Calculated properties

In2Si2O7 (space group C2/m) by SevenNet-l3i5+D3(BJ) (machine-learned potential) -> unit cell volume 268.6 Å³, number of atoms in the cell 22, volume per atom 12.21 Å³
WTaMoRu5 intermetallic (space group Cm) by DFT (PBEsol) -> unit cell volume 230.4 Å³, number of atoms in the cell 16, volume per atom 14.40 Å³
HfNi15Sn4 intermetallic (space group P4/mmm) by DFT (r2SCAN) -> unit cell volume 251.0 Å³, number of atoms in the cell 20
ZnTiO3 (space group Cmc21) by r²SCAN+rVV10 -> unit cell volume 208.8 Å³, number of formula units Z 4